With GGA-PBEsol, we obtain for the Zr8N3O2 (110) surface (C2/m) (11.0 Å film) an E_vac − EF of 3.09 eV.